| formula | space group | system | method | remark | result |
|---|---|---|---|---|---|
| MnIr5 | Amm2 | - | r²SCAN | - | bulk modulus 314 GPa |
| Rb2UO4 | I4/mmm | - | r2SCAN+U | - | density 5.91 g/cm³; energy above competing phases -90 meV/atom |
| Bi2Al4O9 | Pbam | magnesium replacing aluminum, site 4e at 0 0 0.26 | r2SCAN with HSE06 band edges | further charges may be stable | emission width at 300 K (electron capture at charge 0) 0.70 eV |
| CsGaTiO4 | Cm | - | r²SCAN | - | formation energy -2.61 eV/atom |
| NaNiHP2O7 | P-1 | - | r2SCAN+U | - | Neel temperature 11 K; mean field temperature 16 K; Curie Weiss temperature -8.5 K; magnon bandwidth 5.0 meV; fastest magnon speed 2.2 km/s; slowest magnon speed 0.97 km/s |
| InGeSe3 | P-31m | at 300 K | r2SCAN+rVV10 | - | cubic forces at classical thermal displacements percent of harmonic 17; four phonon percent of heat carrying phonons scattering 6; tunnelling percent of conductivity 4 |
| I4/mcm Nb5Ge3(211) on Fm-3m CaF2(111) | - | - | r2SCAN+rVV10 | this method failed a lab check: work of separation | work of separation 0.83 J/m² |
| CaZr4N6 | Cmcm | - | r²SCAN | - | nearest neighbours (Zr–N) 2.02 Å; nearest neighbours (Ca–N) 2.35 Å |
| Ba5PdAu4 | P4/mmm | - | r²SCAN | - | states at the Fermi level per eV per atom of its element (Ba 5d) 0.96; states at the Fermi level per eV per atom of its element (Pd 4d) 0.11; states at the Fermi level per eV per atom of its element (Au 5d) 0.051 |
| BaPd4Bi2 | P42/mnm | tin replacing bismuth, 1 in 8 | GGA-PBEsol | - | substitution energy -0.49 eV |
| CdReO4Br | C2/m | - | r²SCAN | - | mean Bader charge (Cd) 1.33 e; mean Bader charge (Re) 2.96 e; mean Bader charge (O) -0.94 e; mean Bader charge (Br) -0.53 e |
| Ba2Mg7F18 | P-1 | - | r²SCAN | - | electron effective mass 0.52 m_e |
| Sr4LaO(BO3)3 | Cm | - | r²SCAN | - | rms displacement at 298 K (B, a) 0.088 Å; rms displacement at 298 K (B, b) 0.089 Å; rms displacement at 298 K (B, c) 0.089 Å; rms displacement at 298 K (O, a) 0.113 Å; rms displacement at 298 K (O, b) 0.123 Å; rms displacement at 298 K (O, c) 0.115 Å |
| Zr4SbN2S | P-6m2 | - | r²SCAN | - | resistivity times mean free path along worst axis 32.6 ×10⁻¹⁶ Ω m² |
| Rb2LiCrI6 | P-3m1 | -2.25% biaxial strain in the (0001) plane, other dimensions held | PBEsol+DMFT | - | largest lasting moment of a d shell in the paramagnet 3.323 μB; largest instantaneous moment of a d shell 3.511 μB |
| HfOTe | P4/nmm | - | PET-OMat-S+D3(BJ) (machine-learned potential) | doubtful: it relaxed to a cell whose proportions differ from the given one's by over 8% | volume 18.5 Å³/atom |
| Fm-3m YSe(100) on Fm-3m Cu(100) | - | - | r2SCAN+rVV10 | - | work of separation 1.60 J/m²; shortest distance across 2.64 Å; contact potential -1.80 eV |
| Ag2SiS3 | P21/c | - | r2SCAN+D4 | - | volume 21.0 Å³/atom |
| C10H10Cu2O12 | P21/c | - | r2SCAN+rVV10 | - | theoretical least direct gap 1.51 eV |
| HgC4N2H4Cl2 | C2/m | electron transport | r2SCAN + SOC | - | highest power factor over relaxation time (300 K) 5.1 ×10¹⁰ W/(m K² s); highest power factor over relaxation time (600 K) 9.9 ×10¹⁰ W/(m K² s); highest power factor over relaxation time (900 K) 11 ×10¹⁰ W/(m K² s) |
| NdRe2Ge2 | C2/m | - | phonons alone in r2SCAN, at 300 K | - | mean free path of electrons at 300 K in r2SCAN 5.2 nm |
| ordered ZnAl0.75In0.25NO | P1 | - | r²SCAN | - | mean distance from In to its 4 nearest neighbours 2.112 Å |
| Zr4Mn3Ir | P2/m | 193Ir Mössbauer parameters | r²SCAN | - | isomer shift against Ir metal (Ir) 1.77 mm/s |
| La4SbAs2Se | P2/m | - | r2SCAN+rVV10 | - | interband ε2 (0.5 eV) 1.2; interband ε2 (0.75 eV) 0.52; interband ε2 (1 eV) 0.44; interband ε2 (1.25 eV) 1.0; interband ε2 (1.5 eV) 2.7; interband ε2 (2 eV) 6.6 |
| Ni3MnSe4 | P-43m | - | r²SCAN | - | nearest neighbours (Ni–Se) 2.34 Å; nearest neighbours (Mn–Se) 2.38 Å |
| GaAl4N2P3 | I-4m2 | - | HSE | - | electron effective mass 0.18 m_e |
| ordered AgTe0.5Se0.5S | Cc | - | r2SCAN+rVV10 | - | nearest neighbours (Te–S) 2.37 Å; nearest neighbours (Ag–S) 2.49 Å; nearest neighbours (Te–Se) 2.56 Å |
| BaSrOsH6 | F-43m | - | DFT-LDA | - | electron effective mass 0.87 m_e |
| BaPt3GeSb | Cmcm | - | r²SCAN | - | electrons per atom (filled shells, Ge 4p) 2.9; band centre from the Fermi level (filled shells, Ge 4p) -4.15 eV; electrons per atom (filled shells, Sb 5s) 1.6; band centre from the Fermi level (filled shells, Sb 5s) -10.26 eV; electrons per atom (filled shells, Sb 5p) 3.5; band centre from the Fermi level (filled shells, Sb 5p) -4.00 eV |
| BaCaNiF6 | P-31c | - | r2SCAN+U | - | site moments (Ni) 1.76 μB |
| Sc6Ir5Cu | Cmmm | - | r²SCAN | - | formation energy -0.99 eV/atom |
| Zr5Pt3 | P63/mcm | - | r²SCAN | - | bulk modulus 153 GPa |